Calculated properties

elpasolite CLLB (space group Fm-3m, No. 225) by GGA-PBEsol -> unit cell volume 1387 Å³, number of formula units Z 4
LiSePS (space group Pm, No. 6) by GGA-PBEsol -> unit cell volume 73.56 Å³, number of formula units Z 1